First-principles data

Formula	Symmetry	Functional	Remark	Result
In2AlN2Sb	Imm2	PET-OMat-S (machine-learned potential)	-	cell volume V 235.1 Å³; number of atoms in the cell 12
LiNbCu2	I-4	r2SCAN	-	cell volume V 463.0 Å³; number of formula units Z 8; volume per atom 14.47 Å³
GdFe3(BO3)4	R32	vdW-DF3-opt2	-	cell volume V (hexagonal axes, 60 atoms) 604.2 Å³; volume per atom 10.07 Å³
SnSi4	R3m	PBEsol	-	cell volume V (hexagonal axes) 678.8 Å³; number of atoms in the cell 30
SnSi5C2	Pmm2	PET-OMAD-S (machine-learned potential)	-	cell volume V 116.1 Å³; number of atoms in the cell 8; volume per atom 14.52 Å³
LaCuAl3	I4mm	PET-MAD-S 1.6 (machine-learned potential)	-	cell volume V (10 atoms) 195.4 Å³; volume per atom 19.54 Å³
HfVNi2	P4/mmm	SevenNet-l3i5 (machine-learned potential)	-	cell volume V 56.70 Å³; number of atoms in the cell 4; volume per atom 14.17 Å³
CsNa2TaSe4	I-42m	r2SCAN	-	cell volume V 533.9 Å³; number of formula units Z 2; volume per atom 33.37 Å³
NiAgRu2	P4/mmm	PBEsol	-	cell volume V 53.65 Å³; number of formula units Z 1; volume per atom 13.41 Å³
Na3CuGe4	Pmmn	PBE	-	cell volume V 381.8 Å³; number of formula units Z 2; volume per atom 23.86 Å³
SiTe	R3m	r2SCAN+rVV10	-	cell volume V (hexagonal axes, Z = 3) 148.4 Å³
BONH2	P212121	HSE06+D3	-	cell volume V 184.0 Å³; number of atoms in the cell 20; volume per atom 9.200 Å³
TiW2	P-3m1	r2SCAN	-	cell volume V 47.78 Å³; number of formula units Z 1
Cs3YV2O8	P-3m1	r2SCAN+rVV10	-	cell volume V (14 atoms) 262.5 Å³
Na4BaGe2Si10B2O30	P-1	r2SCAN	-	cell volume V (49 atoms) 579.7 Å³
scrutinyite (PbO2)	-	PET-OMat-S (machine-learned potential)	-	cell volume V 172.7 Å³; number of formula units Z 4; volume per atom 14.39 Å³
CeThSi4	I-4m2	r2SCAN	-	cell volume V 245.3 Å³; number of formula units Z 2
MgCu2-type LaAl2	-	MACE-MPA-0 (machine-learned potential)	-	cell volume V (24 atoms) 538.8 Å³
SrLuO4	Cm	WC	-	cell volume V (12 atoms) 167.7 Å³
ZrPt2Zn2	I4/mmm	r2SCAN	-	cell volume V (Z = 2) 167.7 Å³; volume per atom 16.77 Å³
Cs2POF5	I4mm	SevenNet-l3i5 (machine-learned potential)	-	cell volume V 369.9 Å³; number of formula units Z 2; volume per atom 20.55 Å³
LiTaI6	C2/m	HSE06+D3	-	cell volume V (16 atoms) 615.2 Å³; volume per atom 38.45 Å³
GaFeO3	Pm-3m	PBEsol	-	cell volume V (Z = 1) 49.69 Å³; volume per atom 9.937 Å³
TaTiCo3Cu	R3m	HSE06	doubtful: the cells may be in different spin or electronic states, so their differences needn't come from the stated change	cell volume V (hexagonal axes, 18 atoms) 222.4 Å³; volume per atom 12.36 Å³